CaCd2P2 in P-3m1 was studied in r²SCAN, where its cell volume (Z = 1) equals 112.1 Å³.
BaIn2SnBi2 in Pmc21 was studied in r2SCAN+rVV10, where its cell volume equals 402.5 Å³ and its number of atoms in the cell equals 12.
Within HSE06, ScSi2 in Cmcm is found to have a cell volume (Z = 4) of 199.5 Å³.
Within HSE06, MgHgSi2As3P in P1 is found to have a cell volume of 183.5 Å³, a number of atoms in the cell of 8 and a volume per atom of 22.94 Å³.
Within LDA, SiS2 in Pa-3 is found to have a cell volume of 181.0 Å³ and a number of formula units Z of 4.
Within r²SCAN, Pt2GeSi in P21/c is found to have a cell volume of 252.2 Å³ and a number of formula units Z of 4.
Zr3VC2N2 in P-6m2 was studied in r2SCAN-L, where its cell volume equals 92.03 Å³ and its number of formula units Z equals 1.
Within PBEsol, SrPbV2O8 in P-3 is found to have a cell volume of 192.4 Å³, a number of atoms in the cell of 12 and a volume per atom of 16.03 Å³.
PbSb2B6N6Te in P3 was studied in rev-vdW-DF2, where its cell volume (Z = 1) equals 262.7 Å³.
Ag2AsS2 in C2/m was studied in r²SCAN, where its cell volume (Z = 4) equals 458.0 Å³.
CsRbCa2Bi2 in P4mm was studied in PBEsol, where its cell volume equals 256.8 Å³, its number of atoms in the cell equals 6 and its volume per atom equals 42.79 Å³.
Within PBE+U, EuCaGe in Pnma is found to have a cell volume of 363.5 Å³ and a number of formula units Z of 4.